{"formula": "Ti5Sb3Se", "sg": "P63/mcm", "xc": "r2SCAN", "volume [Å³/atom]": 18}
{"formula": "zinc blende ZnS", "case": "P = 1.5 GPa", "xc": "PBEsol", "hole mass (harmonic mean over directions) [m_e]": 0.356, "observed": "ZnS (zincblende, F-43m) at ambient pressure: hole mass 0.59 m_e (300 K)"}